Simulation summary

We ran HSE on Ba substituting for Cs in NH4CsF2 (#62) and found that its E(+/0) - E_VBM is 7.60 eV and its E_CBM - E(+/0) is 0.12 eV. When Ti substituting for Al in Al2Ba3F12 (#58) is calculated with DD-RSH-CAM, the E(+/0) - E_VBM is 5.92 eV, the E_CBM - E(+/0) is 7.07 eV, the E(0/-) - E_VBM is 9.23 eV, the E(-/3-) - E_VBM is 11.56 eV and the E_CBM - E(-/3-) is 1.43 eV. We ran DD-RSH-CAM on a Te vacancy defect in HgLiCsTe2 (#119) (remark: further charges may be stable) and found that its E(2+/0) - E_VBM is 0.90 eV, its E_CBM - E(2+/0) is 1.05 eV, its E(0/2-) - E_VBM is 1.68 eV and its E_CBM - E(0/2-) is 0.27 eV. When the Cl-H pair (Cl_Se–H_i) in 2H-WSe2 is calculated with r²SCAN, the E(2+/+) - E_VBM is 0.40 eV, the E(+/0) - E_VBM is 0.46 eV and the E(0/-) - E_VBM is 1.05 eV.